First-principles data

| formula | space group | system | method | remark | result |
|---|---|---|---|---|---|
| β-Al0.25In0.25Ga1.5O3/β-(AlxIn1−x)2O3 (x = 0.75) heterojunction, pseudomorphic on β-Al0.5Ga1.5O3(−201) | - | - | a dielectric-dependent hybrid+SOC | this method failed a lab check: barrier for holes | valence band discontinuity ΔE_v (positive if higher in β-Al0.25In0.25Ga1.5O3) 0.135 eV |
| NiGe (nickel germanide) | C2/m | - | r2SCAN meta-GGA | - | average Bader charge of Ni -0.17 e; average Bader charge of Ge 0.17 e |
| Mn2CuSrSe4 | Cmcm | - | r2SCAN meta-GGA | - | total magnetic moment per atom 1.12 μ_B/atom |
| Ni2Pt7 | P-31m | at 5 GPa | r2SCAN+rVV10 | - | total magnetic moment per atom 0.44 μ_B/atom |
| Cs3SbF6 | R3 | - | r2SCAN shifted to the HSE06 gap | - | E_onset (direct absorption, α = 1/μm) 5.96 eV; computed absorption onset energy minus bandgap 0.09 eV; E_onset (direct absorption, α = 10/μm) 5.96 eV; absorption coefficient at 589 nm from direct transitions 0.00 per μm; photovoltaic efficiency limit of a 0.5 μm film from direct optical transitions 0.0 % |
| ordered Ba0.5Sr0.5Sc2O4 | F-43m | - | G0W0+BSE | - | binding energy of the first direct exciton 0.954 eV; energy of the first bright exciton 5.140 eV; n(589 nm) with excitonic effects 1.997 |
| CaGaSn | P63/mmc | holes | r2SCAN+SOC | The undoped crystal's own electrons and holes change the coefficient by 10 μV/K or more up to 10²⁰ per cm³ at 300 K, up to 10²⁰ at 600 K and up to 10²¹ at 900 K, and the second set's often at heavier doping and lower temperature too. Those values, of which some even have their sign reversed, hang on the overlap, and on giving electrons and holes the same relaxation time. r2SCAN can close a real gap. HSE06 gives these bands no gap | 300 K Seebeck coefficient when doped to 1e+18 carriers per cubic centimeter -12 uV/K; 300 K Seebeck coefficient when doped to 1e+19 carriers per cubic centimeter -12 uV/K; 300 K Seebeck coefficient when doped to 1e+21 carriers per cubic centimeter 11 uV/K |
| CoSn3Te | P21 | - | r2SCAN+rVV10 | - | B_0 65 GPa |
| C12H12CuN2O2S | P-1 | - | r2SCAN+rVV10 | - | electron DOS mass m_de 18 m_0; effective density of states in the conduction band at 300 K 1.9e+21 cm⁻³; ΔE to next CB (same spin) 0.40 eV; hole effective mass m_h* 30 m_0; hole density-of-states effective mass 13 m_0; effective density of states for holes at T = 300 K 1.2e+21 cm⁻³ |
| aluminum-silicon-oxygen glass (25 at.% Al, 12.5 at.% Si and 62.5 at.% O) | - | Cr replacing Al (Cr_Al), mean over sites | HSE06 hybrid DFT | this method missed its lab check; a learned potential made the glass; HSE06 spreads holes too much in silica; only 2 of 6 sites gave a value | vertical trap level above the valence band edge for q = +1 → +2 -0.86 eV; vertical (Franck–Condon) +1 → +2 transition level below the CBM 6.65 eV |
| Pm-3m Ti3InN(110) on P-3m1 CaMg2Bi2(0001) | - | - | r2SCAN+rVV10 | this method failed a lab check: work of separation | W_sep 2.21 J m⁻² |
| Nd2GeB2O8 | Pbcn | - | r2SCAN meta-GGA | - | E_f -2.97 eV per atom |
| WTa3Ca3N8 | R-3m | - | r2SCAN meta-GGA | - | avg. Im ε_inter for λ from 800 to 2500 nm 4.7 |
| BeZn3O4 | Pmn2_1 | - | r2SCAN meta-GGA | signs depend on the cell's orientation | electro-optic tensor element r33 -2.31 pm/V; electro-optic tensor element r13 1.40 pm/V; electro-optic tensor element r23 1.29 pm/V; electro-optic tensor element r42 1.12 pm/V; electro-optic tensor element r51 1.07 pm/V |
| SrCoZr2N4 | Cmcm | - | r2SCAN meta-GGA | - | Curie–Weiss θ -343 K |
| GaCuNb | P2_1/m | - | r2SCAN meta-GGA | - | spectral reflectance R(λ) at 450 nm 52 %; spectral reflectance R(λ) at 550 nm 51 %; spectral reflectance R(λ) at 633 nm 52 %; spectral reflectance R(λ) at 650 nm 52 % |